DFT results

MnZn3 (P63/mmc) by r2SCAN → magnetic moment per formula unit 3.63 μB
Li3Mn4O7 (R3) by r2SCAN+U → magnetic moment per formula unit 17.00 μB